At the r2SCAN+U level, scandium aluminate (P63cm) shows a computed direct gap E_g^dir of 5.28 eV. At the r²SCAN level, rhodium oxyhydroxide (Pmn21) (temp. 300 K) shows a frequency at which the normalised accumulated lattice thermal conductivity for 100 nm crystallites reaches 50% of 164 cm-1 and a frequency at which the normalised accumulated lattice thermal conductivity for 100 nm crystallites reaches 90% of 259 cm-1. At the r²SCAN level, LaCeH2Te2 (P-6m2) shows an energy above hull (E_hull) of 16 meV atom⁻¹, a cohesive energy E_c of 4.28 eV atom⁻¹ and a D_calc of 6.56 g/cm^3. At the r²SCAN level, 119Sn Mössbauer spectroscopy of Na2TiSnF8 (Cmmm) shows a Sn isomer shift relative to CaSnO3 or SnO2 of 4.34 mm/s, a quadrupole splitting ΔE_Q of Sn of 1.97 mm/s, an electric field gradient V_zz at Sn of -23.4 ×10²¹ V/m² and an EFG asymmetry parameter η at the Sn site of 0.30. At the r²SCAN level, half-Heusler ScPdSb(1 0 0) surface (F-43m) (terminated by ScSb over Pd, from the bulk band edges) shows a valence band maximum below the vacuum level of 3.75 eV. At the PBEsol level, BAl3P3As (P3m1) (remark: without LO-TO splitting) shows a highest optical phonon frequency at Γ of 685 cm-1. According to r2SCAN with HSE06 band edges, a Ti/CdSe(000-1) Schottky contact (remark: this method failed a lab check: a barrier's change between two contacts on one III–V crystal; this method failed a lab check: a barrier's change between two nitrides or other such compounds on Si or Ge) has a φ_Bn of 0.249 eV and a φ_Bp of 1.17 eV. At the r2SCAN+rVV10 level, Y3ZrSb5 (P63/mcm) shows a D(E_F) with spin-orbit interaction of 0.36 per eV per atom. At the r2SCAN+rVV10 with HSE06 band edges level, V on Mg's site in MgCdTe2 (I-42d) (in the growth that favours it most) shows an E_form at the VBM (q = +3) of 0.87 eV, an E_form at the VBM (q = +2) of 0.27 eV, an E_form at the VBM (q = +1) of 0.00 eV, an E_form at the VBM (q = 0) of 1.13 eV and an E_form at the VBM (q = -1) of 3.71 eV. At the r2SCAN with spin–orbit coupling level, n-type carriers in monoclinic indium germanate shows a thermoelectric power (TEP) at room temperature with doping of 1e+18 per cubic centimetre of -325 μV K⁻¹, a thermoelectric power (TEP) at room temperature with doping of 1e+19 per cubic centimetre of -145 μV K⁻¹ and a thermoelectric power (TEP) at room temperature with doping of 1e+20 per cubic centimetre of -39 μV K⁻¹. According to r²SCAN, Nb6FeAl (Pm-3) has a mean net atomic charge of Nb from Bader analysis of 0.20 e, a mean net atomic charge of Fe from Bader analysis of -0.88 e and a mean net atomic charge of Al from Bader analysis of -0.31 e. According to r²SCAN, BaSrF4 (P4/mmm) (at 300 K) has a median mean free path of heat-carrying phonons of 34 nm, a median group speed of heat-conducting phonon modes of 2.4 km s⁻¹ and a median relaxation time τ of the heat carriers of 10 ps. At the HSE06 level, rubidium tetrafluoroaluminate (P-62m) shows a computed bandgap of 9.57 eV. At the HSE06 level, a disordered solid solution of Ni0.75Cu0.25Nb2O6 (Pbcn) shows a computed bandgap of 3.47 eV. According to r²SCAN, TiVCo2 (P4/mmm) has an absolute value of eQV_zz/h at the vanadium nucleus of 0.323 MHz, a highest pure quadrupole resonance frequency of vanadium of 0.069 MHz, an electric field gradient V_zz at Co of -1.80 ×10²¹ V/m², an EFG asymmetry parameter η at the Co site of 0.59, an absolute value of eQV_zz/h at the cobalt nucleus of 18.3 MHz and a highest pure quadrupole resonance frequency of cobalt of 3.77 MHz. At the r2SCAN+rVV10 level, WSeS (P-6m2) shows an energy above hull (E_hull) of 13 meV atom⁻¹, a cohesive energy E_c of 5.48 eV atom⁻¹, a D_calc of 8.44 g/cm^3 and a formation enthalpy with spin-orbit coupling of -0.728 eV atom⁻¹. According to r2SCAN with spin–orbit coupling, SrLaAsTe (R3m) (remark: The undoped crystal's own electrons and holes change the coefficient by 10 μV/K or more up to 10¹⁸ per cm³ at 900 K, and the second set's often at heavier doping and lower temperature too. Those values hang on the gap, and on giving electrons and holes the same relaxation time. r2SCAN usually makes a gap too narrow. HSE06 gives these bands a gap of 1.12 eV) has an undoped Seebeck coefficient at 600 K in the density-of-states scattering model of 64 μV K⁻¹ and an undoped Seebeck coefficient at 900 K in the density-of-states scattering model of -82 μV K⁻¹. According to HSE06, Mg22SnTe24 (P-42m) has a computed bandgap of 1.96 eV. At the r²SCAN level, ZrTiTaNb (F-43m) shows a niobium 4d occupation number per atom of 4.4 and an E_F-referenced center of mass of the occupied Nb 4d partial DOS of -1.54 eV. According to r2SCAN with HSE06 band edges, Y_Zr in HZO (P21) has a full width at half maximum of the emission band at room temperature for electron capture at charge 0 of 0.62 eV. According to r²SCAN, Y2ScZnN (P4/mmm) has an E_form of -0.97 eV atom⁻¹. At the r²SCAN level, the (101) surface of CoIr3 (I4/mmm) (ending in Ir over Ir and Ir) shows a work function of 5.14 eV. According to r2SCAN+rVV10, Cs2NbBr6 (Fm-3m) has an energy above hull (E_hull) of 0.0 meV atom⁻¹, a cohesive energy E_c of 3.51 eV atom⁻¹ and a D_calc of 4.56 g/cm^3. According to a search for other structures (r2SCAN+rVV10, from learned potentials' guesses), KZr6Te2 (I4/mmm) has a ΔE from this crystal to the lowest-energy alternative found by structure search of 29 meV atom⁻¹. According to WC+SOC, Ba2ZnH6 (P-3m1) has a harmonic mean of the directional hole effective masses of 0.427 m_0. At the r²SCAN level, CaAl2O4 (P21/m) shows a gravimetric heat capacity (T = 300 K) of 0.772 J/g·K. At the r2SCAN+rVV10 with HSE06 band edges level, Li on Hg's site in MgHg2CdTe4 (I-42m) (in the growth that favours it most) shows a defect formation enthalpy with the Fermi energy at midgap of 0.31 eV. According to r2SCAN+SOC, Ba_Y (site 1 of 2) in Y6PAs5 (C2/m) (site fraction 1/18) has a mean density of states in a window of roughly ±0.4 eV centred on E_F of 0.147 states/eV per atom. According to r2SCAN with spin–orbit coupling, holes in K2PdS2 (Immm) (remark: The undoped crystal's own electrons and holes change the coefficient by 10 μV/K or more up to 10¹⁸ per cm³ at 900 K, and the second set's often at heavier doping and lower temperature too. Those values hang on the gap, and on giving electrons and holes the same relaxation time. r2SCAN usually makes a gap too narrow. HSE06 gives these bands a gap of 2.24 eV) has a maximum power factor divided by relaxation time at room temperature of 32 ×10¹⁰ W/(m K² s), a maximum power factor divided by relaxation time at 600 K of 52 ×10¹⁰ W/(m K² s) and a maximum power factor divided by relaxation time at 900 K of 61 ×10¹⁰ W/(m K² s). At the r2SCAN+rVV10 level, C14H8BrFe2NO6S2 (P-1) shows a NN H–C separation of 1.08 Å, a NN C–O separation of 1.15 Å, a shortest C–C bond length of 1.38 Å, a NN N–C separation of 1.40 Å, a NN Fe–C separation of 1.76 Å and a NN C–S separation of 1.86 Å. According to r2SCAN+rVV10 with independent particles and G0W0's gap, K2ZnTe2 (Ibam) (gap: G0W0, wavelength: 589, thickness: 500) has a polarization anisotropy of the absorption onset of 0.22 eV, a linear absorption coefficient at a wavelength of 589 nm of 0.00 per μm, a theoretical maximum solar cell efficiency for a film 500 nm thick of 0.2 %, a high-frequency dielectric constant ε_∞ in the independent-particle approximation of 4.44 and an Abbe value of 15.9. At the r2SCAN+U level, MnVF5 (Immm) shows a slope of E_g versus pressure of -5.1 meV/GPa, a computed bandgap volume deformation potential α_V of 0.47 eV, a computed volume deformation potential of the minimum direct band gap of 0.39 eV, a relative change in magnetic moment per unit volumetric strain, (dM/M)/(dV/V) of 0.03 and a bulk modulus B of 90.6 GPa.